| formula | symmetry | theory | remark | result |
|---|---|---|---|---|
| SrCu3Si4O12 | Im-3 | vdW-DF2 | another spin order may be lower | net magnetic moment 3.0 μB per formula unit |
| Ba2La3Zn4 | I4/mmm | r2SCAN+rVV10 | the magnetic order is undecided | total spin moment per formula unit 0.58 μB |
| LaPI | C2/m | vdW-DF3-opt2 | - | net magnetic moment 0.00 μB/formula unit |
| LaMn3Ge2 | P63/mmc | HSE | - | magnetic moment per formula unit 7.95 μB |
| PtNi2Zn | I-4m2 | HSE | - | net magnetic moment 1.74 μB/formula unit |
| BaCe2Se3 | P-3m1 | PBEsol+SOC | other calculations of this phase find no net moment | total magnetization 1.77 μB per formula unit |
| SnNbO4 | C2/c | HSE | - | magnetic moment per formula unit 0.00 μB |
| CaAg2Tl | Pmma | r²SCAN | - | magnetic moment 0.00 μB/formula unit |
| La3Ni3Zn | Cmcm | r²SCAN | - | total spin moment 0.00 μB/formula unit |
| Nb2CrMn3Ru6 | C2/m | HISS | another spin order may be lower | total magnetic moment per formula unit 13.85 μB |
| NbSiP | P4/nmm | r²SCAN | - | total magnetic moment per formula unit 0.00 μB |
| γ′-tetrairon mononitride | Pm-3m | BLYP | - | magnetic moment 10.02 μB/formula unit |
| Bi3(BF4)2F7 | P-42m | r²SCAN | - | magnetic moment 0.00 μB per formula unit |
| MnRhP | Pnma | rMS-RPBEl | - | total spin moment per formula unit 3.13 μB |
| Mn2MoO6 | P4_2/mnm | r²SCAN | - | magnetic moment 8.00 μB/formula unit |
| stannite Ag2CdGeSe4 | - | r²SCAN | - | magnetic moment 0.00 μB per formula unit |
| Sc2Zr4O8Se2S | P3m1 | r2SCAN+rVV10 | - | total magnetization 0.00 μB per formula unit |
| Cu3Mg(OH)6Cl2 | P-3m1 | AM05 | in its own antiferromagnetic order | net magnetic moment 0.00 μB per formula unit |
| In2Fe2STe3 | P3m1 | r2SCAN+D3(BJ) | another spin order may be lower | total magnetic moment 6.0 μB per formula unit |
| LiFe(SO4)F | C2/c | r2SCAN+U | - | magnetic moment 0.00 μB/formula unit |
| Li5SrSi2 | R-3m | r²SCAN | - | total spin moment 0.00 μB/formula unit |
| Mn2PdCdSb2 | Pm | vdW-DF2 | doubtful: the cells may differ in a second way, such as a distortion that only some of them made, so their differences needn't come from the stated change | net moment 0.11 μB/formula unit |
| Mn2IrO6 | P-421m | r2SCAN+U | - | total magnetic moment 0.00 μB/formula unit |
| C15 HfMo2 | - | HSE06+D3 | - | total spin moment 0.00 μB per formula unit |